Task: estimate the hybrid DFT (HSE06) result for the point defect P(B) in B2AsP [P-4m2].
Answer: double donor level (+/2+) above Ev 1.02 eV, double donor level (+/2+) below Ec 0.79 eV, donor level (0/+) above Ev 1.53 eV and donor level (0/+) below Ec 0.27 eV

Task: estimate the hybrid DFT (HSE06) result for the point defect Zn(i) in Zn2MgS3 [Imm2] (remark: further charges may be stable).
Answer: transition level (0/2+) above Ev 2.95 eV and transition level (0/2+) below Ec 0.74 eV

Task: estimate the hybrid DFT (HSE06) result for the point defect C(i) in a-La2Si2O7 (averaged over sites) (remark: this method failed its lab check; a learned potential made the glass).
Answer: transition level (-/+) above Ev 3.48 eV, transition level (-/+) below Ec 2.36 eV, transition level (2-/0) above Ev 3.68 eV, transition level (2-/0) below Ec 2.15 eV, transition level (3-/-) above Ev 4.25 eV and transition level (3-/-) below Ec 1.59 eV

Q: What does r2SCAN+rVV10 with HSE06 band edges give for the point defect Co(Mg) in Cd2Mg2Te3Se [C2]?
A: The donor level (0/+) above Ev is 0.05 eV, the donor level (0/+) below Ec is 2.27 eV, the acceptor level (-/0) above Ev is 1.97 eV and the acceptor level (-/0) below Ec is 0.35 eV.

Q: What does hybrid DFT (HSE06) give for the point defect Pb(Al) in a-Zr2Al2O7 (averaged over sites) (remark: this method failed its lab check; a learned potential made the glass)?
A: The donor level (0/+) above Ev is 2.66 eV, the donor level (0/+) below Ec is 2.61 eV, the acceptor level (-/0) above Ev is 1.88 eV, the acceptor level (-/0) below Ec is 3.39 eV, the transition level (-/+) above Ev is 2.27 eV and the transition level (-/+) below Ec is 3.00 eV.

Q: What does hybrid DFT (HSE06) give for the point defect V(Pt) in antifluorite potassium hexachloroplatinate (remark: further charges may be stable)?
A: The transition level (0/2+) above Ev is 1.39 eV, the transition level (0/2+) below Ec is 1.68 eV, the acceptor level (-/0) above Ev is 2.36 eV, the acceptor level (-/0) below Ec is 0.70 eV, the double acceptor level (2-/-) above Ev is 2.71 eV and the double acceptor level (2-/-) below Ec is 0.36 eV.

Task: estimate the hybrid DFT (HSE06) result for the point defect C(O) in a-ZrO2 (averaged over sites) (remark: this method failed its lab check; a learned potential made the glass; often metastable).
Answer: acceptor level (-/0) above Ev 3.44 eV, acceptor level (-/0) below Ec 1.77 eV, transition level (-/+) above Ev 3.31 eV and transition level (-/+) below Ec 1.90 eV

Q: What does hybrid DFT (HSE06) give for the point defect O(i) in Rb2CdSe2O6 [R-3m] (remark: further charges may be stable)?
A: The transition level (2-/0) above Ev is 4.18 eV and the transition level (2-/0) below Ec is 1.27 eV.

Task: estimate the r2SCAN with HSE06 band edges result for the point defect Zn(Ta) in TaZn2N3 [Cmc2_1].
Answer: triple donor level (2+/3+) above Ev 0.62 eV, triple donor level (2+/3+) below Ec 2.88 eV, triple acceptor level (3-/2-) above Ev 2.34 eV and triple acceptor level (3-/2-) below Ec 1.16 eV

Task: estimate the hybrid DFT (HSE06) result for F on S's site in Ge8Se7S [P-1].
Answer: transition level (-/+) above Ev 1.04 eV and transition level (-/+) below Ec 0.38 eV

Q: What does DD-RSH-CAM give for Li on Zn's site in MgZnS2 [Pmc21]?
A: The transition level (-/+) above Ev is 1.02 eV and the transition level (-/+) below Ec is 3.77 eV.

Task: estimate the PBE0 result for Fe on Ga's site next to Hf on Ga's site in β-Ga2O3 [C2/m].
Answer: donor level (0/+) above Ev 3.60 eV